{"formula": "Sc16O15", "sg": "R-3m", "xc": "r2SCAN meta-GGA", "intensity reflection coefficient at 450 nm [%]": 72, "intensity reflection coefficient at 550 nm [%]": 80, "intensity reflection coefficient at 633 nm [%]": 87, "intensity reflection coefficient at 650 nm [%]": 87}
{"formula": "As3Ca2Ni4P", "sg": "P-4m2", "xc": "r2SCAN meta-GGA", "intensity reflection coefficient at 450 nm [%]": 31, "intensity reflection coefficient at 550 nm [%]": 44, "intensity reflection coefficient at 633 nm [%]": 56, "intensity reflection coefficient at 650 nm [%]": 58}
{"formula": "AgPd2Rh3Se8", "sg": "R3m", "xc": "r2SCAN meta-GGA", "intensity reflection coefficient at 450 nm [%]": 47, "intensity reflection coefficient at 550 nm [%]": 47, "intensity reflection coefficient at 633 nm [%]": 44, "intensity reflection coefficient at 650 nm [%]": 44}
{"formula": "AlIr5Mg2P2", "sg": "P4/mbm", "xc": "r2SCAN meta-GGA", "intensity reflection coefficient at 450 nm [%]": 48, "intensity reflection coefficient at 550 nm [%]": 55, "intensity reflection coefficient at 633 nm [%]": 56, "intensity reflection coefficient at 650 nm [%]": 56}
{"formula": "LaAu", "sg": "Pnma", "xc": "r2SCAN meta-GGA", "intensity reflection coefficient at 450 nm [%]": 42, "intensity reflection coefficient at 550 nm [%]": 59, "intensity reflection coefficient at 633 nm [%]": 61, "intensity reflection coefficient at 650 nm [%]": 61}
{"formula": "PRh5Zr", "sg": "P4/mmm", "xc": "r2SCAN meta-GGA", "intensity reflection coefficient at 450 nm [%]": 55, "intensity reflection coefficient at 550 nm [%]": 51, "intensity reflection coefficient at 633 nm [%]": 50, "intensity reflection coefficient at 650 nm [%]": 50}
{"formula": "Ca2Pd5Pt5", "sg": "Pmmm", "xc": "r2SCAN meta-GGA", "intensity reflection coefficient at 450 nm [%]": 62, "intensity reflection coefficient at 550 nm [%]": 64, "intensity reflection coefficient at 633 nm [%]": 66, "intensity reflection coefficient at 650 nm [%]": 66}
{"formula": "Cu3Ni4NbO12", "sg": "Im-3", "xc": "r2SCAN+U", "intensity reflection coefficient at 450 nm [%]": 27, "intensity reflection coefficient at 550 nm [%]": 18, "intensity reflection coefficient at 633 nm [%]": 20, "intensity reflection coefficient at 650 nm [%]": 22}
{"formula": "Ir4RuTi5", "sg": "P4/mmm", "xc": "r2SCAN meta-GGA", "intensity reflection coefficient at 450 nm [%]": 53, "intensity reflection coefficient at 550 nm [%]": 50, "intensity reflection coefficient at 633 nm [%]": 44, "intensity reflection coefficient at 650 nm [%]": 43}
{"formula": "NPdZr2", "sg": "Cmcm", "xc": "r2SCAN meta-GGA", "intensity reflection coefficient at 450 nm [%]": 46, "intensity reflection coefficient at 550 nm [%]": 53, "intensity reflection coefficient at 633 nm [%]": 57, "intensity reflection coefficient at 650 nm [%]": 57}
{"formula": "Ba3Pd2Bi4", "sg": "C2/m", "xc": "r2SCAN+rVV10", "intensity reflection coefficient at 450 nm [%]": 42, "intensity reflection coefficient at 550 nm [%]": 44, "intensity reflection coefficient at 633 nm [%]": 44, "intensity reflection coefficient at 650 nm [%]": 45}
{"formula": "In9La3Pd2", "sg": "Immm", "xc": "r2SCAN meta-GGA", "intensity reflection coefficient at 450 nm [%]": 52, "intensity reflection coefficient at 550 nm [%]": 54, "intensity reflection coefficient at 633 nm [%]": 61, "intensity reflection coefficient at 650 nm [%]": 61}
{"formula": "La4NiPt3", "sg": "Pmm2", "xc": "r2SCAN meta-GGA", "intensity reflection coefficient at 450 nm [%]": 46, "intensity reflection coefficient at 550 nm [%]": 47, "intensity reflection coefficient at 633 nm [%]": 48, "intensity reflection coefficient at 650 nm [%]": 49}
{"formula": "Au3Pd12Sn", "sg": "P4/mmm", "xc": "r2SCAN meta-GGA", "intensity reflection coefficient at 450 nm [%]": 57, "intensity reflection coefficient at 550 nm [%]": 62, "intensity reflection coefficient at 633 nm [%]": 65, "intensity reflection coefficient at 650 nm [%]": 66}
{"formula": "P2SSe3Sn6", "sg": "C2/m", "xc": "r2SCAN+rVV10", "intensity reflection coefficient at 450 nm [%]": 68, "intensity reflection coefficient at 550 nm [%]": 67, "intensity reflection coefficient at 633 nm [%]": 61, "intensity reflection coefficient at 650 nm [%]": 60}
{"formula": "Ir7La3Zn2", "sg": "R-3m", "xc": "r2SCAN meta-GGA", "intensity reflection coefficient at 450 nm [%]": 57, "intensity reflection coefficient at 550 nm [%]": 61, "intensity reflection coefficient at 633 nm [%]": 65, "intensity reflection coefficient at 650 nm [%]": 66}
{"formula": "ZrTiAu4", "sg": "P4/mmm", "xc": "r2SCAN meta-GGA", "intensity reflection coefficient at 450 nm [%]": 45, "intensity reflection coefficient at 550 nm [%]": 51, "intensity reflection coefficient at 633 nm [%]": 50, "intensity reflection coefficient at 650 nm [%]": 51}
{"formula": "La3Pt4Si2", "sg": "C2/m", "xc": "r2SCAN meta-GGA", "intensity reflection coefficient at 450 nm [%]": 39, "intensity reflection coefficient at 550 nm [%]": 47, "intensity reflection coefficient at 633 nm [%]": 56, "intensity reflection coefficient at 650 nm [%]": 57}
{"formula": "CuHf2Pd", "sg": "P4/mmm", "xc": "r2SCAN meta-GGA", "intensity reflection coefficient at 450 nm [%]": 45, "intensity reflection coefficient at 550 nm [%]": 51, "intensity reflection coefficient at 633 nm [%]": 61, "intensity reflection coefficient at 650 nm [%]": 62}
{"formula": "PtRuZnZr", "sg": "F-43m", "xc": "r2SCAN meta-GGA", "intensity reflection coefficient at 450 nm [%]": 48, "intensity reflection coefficient at 550 nm [%]": 45, "intensity reflection coefficient at 633 nm [%]": 45, "intensity reflection coefficient at 650 nm [%]": 47}
{"formula": "Al2Ge2In", "sg": "P-3m1", "xc": "r2SCAN meta-GGA", "intensity reflection coefficient at 450 nm [%]": 62, "intensity reflection coefficient at 550 nm [%]": 63, "intensity reflection coefficient at 633 nm [%]": 60, "intensity reflection coefficient at 650 nm [%]": 58}
{"formula": "AuGa7Sr2", "sg": "P4mm", "xc": "r2SCAN meta-GGA", "intensity reflection coefficient at 450 nm [%]": 58, "intensity reflection coefficient at 550 nm [%]": 58, "intensity reflection coefficient at 633 nm [%]": 61, "intensity reflection coefficient at 650 nm [%]": 60}
{"formula": "Ca2IrZn", "sg": "Amm2", "xc": "r2SCAN meta-GGA", "intensity reflection coefficient at 450 nm [%]": 48, "intensity reflection coefficient at 550 nm [%]": 52, "intensity reflection coefficient at 633 nm [%]": 54, "intensity reflection coefficient at 650 nm [%]": 55}
{"formula": "NbNi4Pd", "sg": "F-43m", "xc": "r2SCAN meta-GGA", "intensity reflection coefficient at 450 nm [%]": 64, "intensity reflection coefficient at 550 nm [%]": 60, "intensity reflection coefficient at 633 nm [%]": 64, "intensity reflection coefficient at 650 nm [%]": 65}
{"formula": "Al3CoCu2", "sg": "P4/mmm", "xc": "r2SCAN meta-GGA", "intensity reflection coefficient at 450 nm [%]": 59, "intensity reflection coefficient at 550 nm [%]": 57, "intensity reflection coefficient at 633 nm [%]": 59, "intensity reflection coefficient at 650 nm [%]": 59}
{"formula": "CuGaMgY", "sg": "F-43m", "xc": "r2SCAN meta-GGA", "intensity reflection coefficient at 450 nm [%]": 54, "intensity reflection coefficient at 550 nm [%]": 45, "intensity reflection coefficient at 633 nm [%]": 48, "intensity reflection coefficient at 650 nm [%]": 48}
{"formula": "Ga9ZnZr2", "sg": "P4/mmm", "xc": "r2SCAN meta-GGA", "intensity reflection coefficient at 450 nm [%]": 72, "intensity reflection coefficient at 550 nm [%]": 69, "intensity reflection coefficient at 633 nm [%]": 71, "intensity reflection coefficient at 650 nm [%]": 72}
{"formula": "P6Pd5PtSr4", "sg": "Immm", "xc": "r2SCAN meta-GGA", "intensity reflection coefficient at 450 nm [%]": 37, "intensity reflection coefficient at 550 nm [%]": 35, "intensity reflection coefficient at 633 nm [%]": 39, "intensity reflection coefficient at 650 nm [%]": 40}
{"formula": "SrCo2B2", "sg": "I4/mmm", "xc": "r2SCAN meta-GGA", "intensity reflection coefficient at 450 nm [%]": 30, "intensity reflection coefficient at 550 nm [%]": 40, "intensity reflection coefficient at 633 nm [%]": 44, "intensity reflection coefficient at 650 nm [%]": 43}
{"formula": "Au3Cs2Sb4", "sg": "Fmmm", "xc": "r2SCAN+rVV10", "intensity reflection coefficient at 450 nm [%]": 42, "intensity reflection coefficient at 550 nm [%]": 42, "intensity reflection coefficient at 633 nm [%]": 38, "intensity reflection coefficient at 650 nm [%]": 37}
{"formula": "Al2SbSc5", "sg": "I4/mcm", "xc": "r2SCAN meta-GGA", "intensity reflection coefficient at 450 nm [%]": 42, "intensity reflection coefficient at 550 nm [%]": 47, "intensity reflection coefficient at 633 nm [%]": 52, "intensity reflection coefficient at 650 nm [%]": 53}
{"formula": "TiVMnCo", "sg": "P4mm", "xc": "r2SCAN meta-GGA", "intensity reflection coefficient at 450 nm [%]": 60, "intensity reflection coefficient at 550 nm [%]": 60, "intensity reflection coefficient at 633 nm [%]": 60, "intensity reflection coefficient at 650 nm [%]": 59}